Calculated properties

| Formula | System | Functional | Remark | Result |
|---|---|---|---|---|
| Ni in place of Ti at the interface of C49-TiSi2(021) on Si(110) | 1.19×10¹⁴ per cm² | HSE06 | another sort of site lies lower; a nearly equal site gives another shift; the contact is strongly strained; an idealized interface; the same calculation in r2SCAN failed its lab check | dopant segregation energy, C49-TiSi2 bulk to interface -1.19 eV |
| substitutional Sc on the Ni site at the NiSi(100)/Si(111) interface | 0.65×10¹⁴ per cm² | r²SCAN | another sort of site lies lower; the contact is strongly strained; an idealized interface; this method failed its lab check | interface segregation energy with respect to a bulk-like site in NiSi -1.34 eV |